First-principles data

formula  symmetry  system  method  remark  result
MoP  Cmcm, No. 63  -  r2SCAN+SOC  -  density of states within about 0.2 eV of the Fermi energy 0.554 states/eV per atom; mean Fermi velocity ⟨vF⟩ 5.262 10⁵ m/s
FeSb2F12  P-1, No. 2  -  r2SCAN+U+rVV10 and HSE06  -  frequency of the highest polar LO mode 723 cm-1
In2NaRbI8  P-3, No. 147  -  r2SCAN+rVV10  -  calculated Eg (direct) 2.91 eV; calculated Eg^SOC 2.60 eV
CsCrSe3  P-1  -  r2SCAN+rVV10  -  energy above the convex hull 92 meV/atom; cohesive energy Ec 3.39 eV per atom; theoretical density 4.65 g/cm^3
Cs3PS4  I-43m, No. 217  -  DFT (PBEsol)  without LO-TO splitting  maximum zone-center phonon frequency (no LO-TO splitting) 508 cm-1
In2YLa  Fm-3m, No. 225  -  r2SCAN meta-GGA  -  imaginary part of the interband dielectric function at 3 eV 9.2; imaginary part of the interband dielectric function at 5 eV 5.3
Pt2PdTi2  P4/mbm, No. 127  -  r2SCAN meta-GGA  -  imaginary part of the interband dielectric function at 0.5 eV 101; imaginary part of the interband dielectric function at 0.75 eV 69; imaginary part of the interband dielectric function at 1 eV 46; imaginary part of the interband dielectric function at 1.25 eV 31; imaginary part of the interband dielectric function at 1.5 eV 22; imaginary part of the interband dielectric function at 2 eV 22
Pmmn Ag3Sn(100) on Fm-3m Li2S(111)  -  -  r2SCAN+rVV10  -  shortest interfacial contact distance 2.80 Å; interface dipole 1.22 eV
SrSiAs2  I-42d, No. 122  -  r2SCAN+rVV10  -  electron band mass 0.44 m_0
AlCu3  Pnma, No. 62  -  r2SCAN meta-GGA  -  D(EF) 0.30 per eV per atom
bilayer LaTe2S  -  -  r2SCAN+rVV10  this method failed a lab check: work of separation  work of separation 0.383 J/m^2
diamond-cubic Ge  Fd-3m  P on Ge's site next to P on Ge's site  r2SCAN meta-GGA  -  energy of the lowest-lying structure found with net charge +2 and pair distance 4.01 Å, referenced to the closest pair -0.40 eV; energy of the lowest-lying structure found with net charge +2 and pair distance 4.71 Å, referenced to the closest pair -0.48 eV; energy of the lowest-lying structure found with net charge +2 and pair distance 5.68 Å, referenced to the closest pair -0.49 eV
Al4AuLaSi2  R-3m, No. 166  -  r2SCAN meta-GGA  -  Al 3p orbital occupancy per atom 2.1; occupied Al 3p band centre relative to EF -4.31 eV; Si 3p orbital occupancy per atom 3.1; occupied Si 3p band centre relative to EF -3.09 eV
NiAgO2  C2/c, No. 15  (001) facet, 7.4 Å slab  HSE12  -  magnetic moment per atom 0.25 Bohr magnetons per atom
In2Lu6O  Fm-3m, No. 225  -  r2SCAN meta-GGA  -  average volume per atom 23.1 Å3/atom
Ga3AlN4  P-43m  C on N's site  HSE06 hybrid DFT  -  (0/+1) level relative to the valence band maximum 0.31 eV; (0/+1) level's depth below the conduction band minimum 3.32 eV; (-1/0) level relative to the valence band maximum 1.13 eV; (-1/0) level's depth below the conduction band minimum 2.50 eV
NaRbCsPO4  P2_13, No. 198  -  r2SCAN meta-GGA  -  E_f -2.34 eV per atom
Sc5Ga3  C2/m  (10-1) surface  r2SCAN meta-GGA  -  work function φ 3.59 eV
kyawthuite (BiSbO4)  C2/c, No. 15  -  r2SCAN meta-GGA  -  electron Fröhlich coupling constant α 2.37; large-polaron binding energy Ep (electrons) 144.2 meV; ⟨ħω_LO⟩ 58 meV; clamped-ion dielectric constant ε∞ for polaron modeling 4.95; ε_static (polaron model input) 19.8
TiNa2TeO6  R3, No. 146  -  AM05+U  -  ε∞ (isotropic average) 3.664; directionally averaged long-wavelength refractive index 1.914; Δn (ne − no) -0.355
Fe5Ga  Cmmm  -  r2SCAN+SOC  -  spin part of the magnetisation 2.10 T
C15H11Cl2NO4  P-1  -  r2SCAN+rVV10  -  C 2p orbital occupancy per atom 2.7; centroid of the occupied C 2p PDOS (E_VBM = 0) -4.95 eV; H 1s orbital occupancy per atom 0.6; centroid of the occupied H 1s PDOS (E_VBM = 0) -5.74 eV; O 2p orbital occupancy per atom 4.5; centroid of the occupied O 2p PDOS (E_VBM = 0) -3.77 eV
NpScK2S4  P2/m, No. 10  -  r2SCAN+rVV10  -  average volume per atom 24.9 Å3/atom
NiInGe  F-43m, No. 216  -  PET-OMat-S (machine-learned potential)  -  GH 26.07 GPa; E_Hill 71.73 GPa; stiffness matrix element C11 136.0 GPa; stiffness matrix element C12 76.11 GPa; stiffness matrix element C44 23.76 GPa; Poisson's ratio (Voigt–Reuss–Hill average) 0.376